1. CdWN2 [P63mc], on the lattice of ZnWN2: r²SCAN+SOC density of states within about 0.2 eV of the Fermi level 0.045 states/eV per atom